Computed values

PBE+D3(BJ) predicts that CaH$_4$CdO$_4$ [P2/m] has an average spacing between adjacent layers of 4.699 angstrom. rev-vdW-DF2 predicts that SnGeSeTe [Pm] has an average spacing between adjacent layers of 11.58 angstrom. PBE+D3(BJ) gives WMoS$_2$Se$_2$ [Cm] an average spacing between adjacent layers of 6.231 angstrom.